- CaRuSi3 (space group I4mm): r2SCAN meta-GGA worst-axis ρ0λ 19.1 ×10⁻¹⁶ Ω m²
- ZrV4Mo3 (space group P4/mmm): SCAN cell volume per atom 15.0 Å^3/atom
- HfZr2TiN2 (space group Amm2): r2SCAN meta-GGA unit cell dimension a 3.223 Å, b-axis lattice constant 7.674 Å, lattice constant c 7.270 Å, volumetric mass density 8.069 g cm⁻³, average nearest-neighbour interatomic distance 2.181 Å
- ZrTiTe (space group Pnma): r2SCAN meta-GGA unscreened Drude plasma frequency ħω_p 2.26 eV, smallest principal Drude plasma energy ħω_p 2.05 eV, lowest volume plasmon energy Ep 18.44 eV, solar absorptivity of the opaque material 42 %, visible light transmission (VLT) through a 10 nm film 22 %, spectral extent of optical hyperbolicity 0.00 eV